Formula	Space group	Method	Result
LuIrSi	Pnma	r2SCAN meta-GGA	average volume of lutetium atoms by Bader partitioning 13.5 Å3; average volume of iridium atoms by Bader partitioning 23.4 Å3; average volume of silicon atoms by Bader partitioning 14.1 Å3
LiMg₂AlS₄	Pmn2₁, orthorhombic	r2SCAN meta-GGA	average volume of lithium atoms by Bader partitioning 3.7 Å3; average volume of magnesium atoms by Bader partitioning 6.3 Å3; average volume of aluminum atoms by Bader partitioning 5.2 Å3; average volume of sulfur atoms by Bader partitioning 37.3 Å3
Ba7La	Fm-3m	r2SCAN meta-GGA	average volume of barium atoms by Bader partitioning 56.3 Å3; average volume of lanthanum atoms by Bader partitioning 95.0 Å3
AuO(OH)	P-1, triclinic	r2SCAN meta-GGA	average volume of gold atoms by Bader partitioning 19.6 Å3; average volume of oxygen atoms by Bader partitioning 12.9 Å3; average volume of hydrogen atoms by Bader partitioning 1.2 Å3
Hf₂Ni₄AlSi₃	P-4m2, tetragonal	r2SCAN meta-GGA	average volume of hafnium atoms by Bader partitioning 13.6 Å3; average volume of nickel atoms by Bader partitioning 15.2 Å3; average volume of aluminum atoms by Bader partitioning 5.5 Å3; average volume of silicon atoms by Bader partitioning 14.1 Å3
Sc₈CP₃Te₃	R-3m, rhombohedral	r2SCAN meta-GGA	average volume of scandium atoms by Bader partitioning 12.4 Å3; average volume of carbon atoms by Bader partitioning 19.7 Å3; average volume of phosphorus atoms by Bader partitioning 32.0 Å3; average volume of tellurium atoms by Bader partitioning 40.4 Å3
RbNa₂SbS₄	I-42m, tetragonal	r2SCAN+rVV10	average volume of rubidium atoms by Bader partitioning 27.9 Å3; average volume of sodium atoms by Bader partitioning 10.7 Å3; average volume of antimony atoms by Bader partitioning 18.6 Å3; average volume of sulfur atoms by Bader partitioning 38.5 Å3
YB5O9	P21/c	r2SCAN meta-GGA	average volume of yttrium atoms by Bader partitioning 12.7 Å3; average volume of boron atoms by Bader partitioning 1.3 Å3; average volume of oxygen atoms by Bader partitioning 13.2 Å3
V12NiSn3	Pmmm	r2SCAN meta-GGA	average volume of vanadium atoms by Bader partitioning 12.8 Å3; average volume of nickel atoms by Bader partitioning 16.8 Å3; average volume of tin atoms by Bader partitioning 22.5 Å3
TiNi₁₂	I4/mmm, tetragonal	r2SCAN meta-GGA	average volume of titanium atoms by Bader partitioning 10.5 Å3; average volume of nickel atoms by Bader partitioning 11.3 Å3
Y₈PtAg₂	C2/m, monoclinic	r2SCAN meta-GGA	average volume of yttrium atoms by Bader partitioning 22.0 Å3; average volume of platinum atoms by Bader partitioning 45.0 Å3; average volume of silver atoms by Bader partitioning 40.9 Å3
La₈PdAg₂	C2/m, monoclinic	r2SCAN meta-GGA	average volume of lanthanum atoms by Bader partitioning 30.1 Å3; average volume of palladium atoms by Bader partitioning 34.2 Å3; average volume of silver atoms by Bader partitioning 34.3 Å3